1. Pnma SrTa2O6(100) covered by Pm-3m PbTiO3(110): r²SCAN+rVV10 with HSE06 band edges VBO (PbTiO3 − SrTa2O6) 1.16 eV, CBO (PbTiO3 − SrTa2O6) -0.94 eV
2. F-43m CdSe(100) covered by Fm-3m CoO(100): r²SCAN+rVV10 with HSE06 band edges VBO (CoO − CdSe) 0.20 eV, CBO (CoO − CdSe) 2.42 eV
3. Fm-3m ScN(100) covered by F-43m BN(100): r²SCAN+rVV10 with HSE06 band edges VBO (BN − ScN) -0.497 eV, CBO (BN − ScN) 4.37 eV
4. P-4m2 InGaSb2(112) [zincblende (110)] covered by F-43m AlSb(110): r²SCAN+rVV10 (remark: not checked against measurements) VBO (AlSb − InGaSb2) -0.54 eV, CBO (AlSb − InGaSb2) 0.86 eV
5. P21/c Pb2O3(10-1) covered by Fm-3m NaCl(100), coincidence cell 2: r²SCAN+rVV10 with HSE06 band edges VBO (NaCl − Pb2O3) -1.53 eV, CBO (NaCl − Pb2O3) 3.17 eV
6. P63/mmc LaSeF(10-12) on P-4m2 Si3Ge(210) [diamond structure (310)]: r²SCAN+rVV10 with HSE06 band edges VBO (LaSeF − Si3Ge) -1.55 eV, CBO (LaSeF − Si3Ge) 0.0764 eV
7. F-43m ScNiSb(110) covered by P21/m ZrS3(001): r²SCAN+rVV10 with HSE06 band edges VBO (ZrS3 − ScNiSb) -1.36 eV, CBO (ZrS3 − ScNiSb) 0.246 eV
8. I-42m Cu2CdSiTe4(103) covered by P63/mmc LiO(0001): r²SCAN+rVV10 with HSE06 band edges VBO (LiO − Cu2CdSiTe4) 0.197 eV, CBO (LiO − Cu2CdSiTe4) 3.42 eV